Simulation summary

[MACE-MPA-0 (machine-learned potential)] YAlCu2O2Se2 (space group P4mm, tetragonal): conventional cell volume = 131.0 Å³, number of atoms in the cell = 8
[r2SCAN0] AgBiF4 (space group P4/mmm, tetragonal): conventional cell volume = 90.24 Å³, number of formula units Z = 1
[r²SCAN] TiCu24Al7 (space group Fm-3m): conventional cell volume = 1556 Å³, number of atoms in the cell = 128
[r2SCAN+rVV10] Ga5P4Sb (space group R3m, rhombohedral): conventional cell volume (hexagonal axes) = 648.8 Å³, number of formula units Z = 3
[r2SCAN+rVV10] Tl2ZrBr4Cl2 (space group C2/m, monoclinic): conventional cell volume (Z = 2) = 540.9 Å³
[GGA-PBEsol] MoP (space group Fm-3m, cubic): conventional cell volume (8 atoms) = 117.5 Å³, volume per atom = 14.69 Å³
[r²SCAN] RbKOsO2F4 (space group Cm, monoclinic): conventional cell volume (Z = 2) = 280.6 Å³, volume per atom = 15.59 Å³
[PET-OMat-S (machine-learned potential)] La3Pt6CuAu2 (space group C2/m, monoclinic): conventional cell volume (Z = 2) = 465.8 Å³
[r2SCAN+U] Fe3BO6 (space group Pnma): conventional cell volume = 384.8 Å³, number of atoms in the cell = 40
[GGA-PBEsol] YbPbSe2 (space group R-3m, rhombohedral): conventional cell volume (hexagonal axes, Z = 3) = 318.7 Å³
[r²SCAN] TiMo3N4 (space group Fmm2, orthorhombic): conventional cell volume = 316.8 Å³, number of atoms in the cell = 32
[MACE-MPA-0 (machine-learned potential)] LaY4Ag (space group P4/mmm, tetragonal): conventional cell volume (Z = 1) = 184.3 Å³
[r²SCAN] Y5Ga3 (space group P6_3/mcm, hexagonal): conventional cell volume (Z = 2) = 424.6 Å³
[r2SCAN+rVV10] Rb2La2ZnTe5 (space group C2/m, monoclinic): conventional cell volume = 1545 Å³, number of formula units Z = 4
[rSCAN] α-GeTe (space group R3m): conventional cell volume (hexagonal axes, 6 atoms) = 167.3 Å³
[PET-OMat-S (machine-learned potential)] delafossite CuAlO2 (space group R-3m, rhombohedral): conventional cell volume (hexagonal axes) = 122.4 Å³, number of atoms in the cell = 12
[optB86b-vdW] double hexagonal close-packed La: conventional cell volume (4 atoms) = 139.4 Å³
[r²SCAN] Sr3TeS2 (space group P-3m1, trigonal): conventional cell volume = 368.3 Å³, number of atoms in the cell = 12
[r²SCAN] TaMo2Te5I (space group Pmmn, orthorhombic): conventional cell volume (Z = 4) = 994.0 Å³
[GGA-PBEsol] ordered Hf0.5Zr0.5W0.5Mo1.5 (space group R3m, rhombohedral): conventional cell volume (hexagonal axes) = 319.6 Å³, number of atoms in the cell = 18
[SevenNet-0+D3(BJ) (machine-learned potential)] CsBr2 (space group I4/mmm, tetragonal): conventional cell volume = 526.0 Å³, number of formula units Z = 4, volume per atom = 43.84 Å³
[SevenNet-l3i5 (machine-learned potential)] SnGeSi (space group Imm2, orthorhombic): conventional cell volume = 310.2 Å³, number of formula units Z = 4
[vdW-DF2] AlAgCu2 (space group P4mm, tetragonal): conventional cell volume (4 atoms) = 60.78 Å³
[PET-MAD-S 1.6 (machine-learned potential)] TiGeO4 (space group I-4m2, tetragonal): conventional cell volume = 131.6 Å³, number of atoms in the cell = 12